DFT results

InPtSe3 [P-3m1] by rev-vdW-DF2 → net magnetic moment 0.00 μB per formula unit
CoMoN2 [P6_3/mmc] by r²SCAN → net magnetic moment 0.00 μB per formula unit
V2Sn3Te10 [C2/m] by DFT-LDA (remark: doubtful: the smearing may have much effect on the result) → net magnetic moment 0.43 μB per formula unit
BaF6Re [R-3m] by r²SCAN → net magnetic moment 3.00 μB per formula unit
NpS2 [P4/nmm] by r2SCAN+SOC (remark: another spin order may be lower) → net magnetic moment 3.51 μB per formula unit
Co2KNaO4 [I-4] by r2SCAN+U → net magnetic moment 0.00 μB per formula unit
KYMnWO6 [P21] by r²SCAN → net magnetic moment 0.00 μB per formula unit
S3V [P2_1/m] by r²SCAN → net magnetic moment 0.00 μB per formula unit
AlB2-type B2U by r²SCAN → net magnetic moment 1.24 μB per formula unit
S2Sm [P2_1/c] by r2SCAN+D3(BJ) (remark: other calculations of this phase find no net moment) → net magnetic moment 5.15 μB per formula unit
La2O6RhZn [P2_1/c] by r²SCAN → net magnetic moment 1.0 μB per formula unit
Ga5PaPd [P4/mmm] by r²SCAN → net magnetic moment 0.00 μB per formula unit
FeIrPtTi [Pmmm] by r²SCAN (remark: doubtful; another spin order may be lower) → net magnetic moment 2.69 μB per formula unit
Ba2NiO6W [Fm-3m] by r2SCAN+rVV10 (remark: in its own antiferromagnetic order) → net magnetic moment 0.00 μB per formula unit
CsZr2AlSiTe2 [I-4m2] by r2SCAN+rVV10 → net magnetic moment 0.00 μB per formula unit
Co3Fe2NiPt2 [Amm2] by MS-B86bl (remark: another spin order may be lower) → net magnetic moment 12.71 μB per formula unit
Ba2F6OV [Cc] by r2SCAN+U → net magnetic moment 1.0 μB per formula unit
ClF35Ga8GdIn3 [P1] by r²SCAN (remark: the magnetic order is undecided) → net magnetic moment 7.00 μB per formula unit
IrV2O6 [P321] by r²SCAN → net magnetic moment 1.00 μB per formula unit
CaCrF6Li [P-31c] by PBEsol+U → net magnetic moment 3.00 μB per formula unit
LiGdSe2 [R-3m] by GGA-PBE (remark: other calculations of this phase find no net moment) → net magnetic moment 7.0 μB per formula unit
S2Te [R-3m] by r2SCAN+rVV10 → net magnetic moment 0.00 μB per formula unit
DyFSe [Pnma] by HSE06+D3 (remark: 4f moments left out) → net magnetic moment 0.00 μB per formula unit
BiCaClO2 [I4mm] by r2SCAN+rVV10 → net magnetic moment 0.00 μB per formula unit
CaMn4O8 [P-1] by r2SCAN+U → net magnetic moment 0.00 μB per formula unit
AgAuBr2 [Pccm] by HSE06+D3 → net magnetic moment 0.00 μB per formula unit
Pt8Zr [I4/mmm] by r²SCAN → net magnetic moment 0.00 μB per formula unit
CdIn4P4S [R3m] by r²SCAN → net magnetic moment 0.00 μB per formula unit
F6Na3Y [Pna2_1] by r²SCAN → net magnetic moment 0.00 μB per formula unit
K2Nb3Se6 [Amm2] by r2SCAN+rVV10 → net magnetic moment 0.00 μB per formula unit
Cs2EuP2O7 [C2/c] by r²SCAN → net magnetic moment 7.00 μB per formula unit
BNaO4Ti [I-4] by r²SCAN → net magnetic moment 0.00 μB per formula unit